DFT results

At the r2SCAN+rVV10 level, a hexagonal Co (10-10)/orthorhombic NdBO3 (100) stack (remark: this method failed a lab check: work of separation) shows a work of separation of 1.55 J/m². At the r2SCAN level, Zr2RhZn (space group P4/mmm) shows a volume of 18.0 Å³/atom. At the r2SCAN+rVV10 level, C14H8AuFeN7 (space group C2/m) shows a formation energy of 0.06 eV/atom. At the r2SCAN level, olivine-type Mg2GeS4 shows a formation energy of -1.17 eV/atom. At the r2SCAN level, a chemically disordered alloy of CuGaxB1−xSe2 (x = 0.875) (space group I-42d) shows a mixing energy of 11.5 meV/atom, an interaction parameter of 0.420 eV per shared site, a density of 5.57 g/cm³ and a volume above Vegard's law of 0.0 %. At the r2SCANh level, ScGeTe3 (space group R-3) shows a computed band gap of 1.25 eV. At the r2SCAN+rVV10 level, amorphous LaSiZrScOx (La:Si:Zr:Sc = 49:23:16:12) (remark: a learned potential made the glass; this method failed its lab check; its conductivities tend to be low) shows a Allen-Feldman thermal conductivity at 300 K of 0.720 W/(m K) and a thermal diffusivity at 300 K of 0.331 mm²/s. At the the study of a defect in DD-RSH-CAM (with r2SCAN+rVV10's lattice and size correction) level, interstitial H in In2Ga7AlAs10 (space group P1) shows a defect's donor level by DD-RSH-CAM, below the conduction-band bottom of 0.70 eV, a defect's acceptor level by DD-RSH-CAM, above the valence-band top of 0.80 eV, a defect's deepest level by DD-RSH-CAM, from the nearer band edge of 0.70 eV and a formation energy of interstitial H⁺ at the valence-band top, from H2 gas, by DD-RSH-CAM of 1.33 eV. At the r2SCAN+rVV10 level, Mo2O2ICl7 (space group P1) shows a volume of 24.2 Å³/atom. At the HSE06+SOC level, mobile holes (h⁺) in Ca2MgBiSb (space group Cmc21) shows a Seebeck coefficient at 300 K (doping 1e+18 per cm³) of 295 μV/K, a Seebeck coefficient at 300 K (doping 1e+19 per cm³) of 128 μV/K and a Seebeck coefficient at 300 K (doping 1e+20 per cm³) of 50 μV/K. According to r2SCAN, SrLuCuS3 (space group Cmcm) has a band centre from the valence band top (filled shells, S 3p) of -3.09 eV. According to GW (G₀W₀@PBEsol), K2TiCl2I4 (space group C2/m) (on the lattice of K2HfCl2I4) has a computed smallest direct gap of 2.710 eV.